## Pb2SnPd6Ca3 (Immm, #71)
MACE-MPA-0 (machine-learned potential) results
bulk modulus: 64 GPa

## Ga6YCa5 (Immm, #71)
DFT (r2SCAN) results
bulk modulus: 45 GPa

## Al3PAs2 (Imm2, #44)
GFN1-xTB (tight binding) results
bulk modulus: 68 GPa

## Al2S3 (Cc, #9)
DFT (r2SCAN) results
bulk modulus: 39 GPa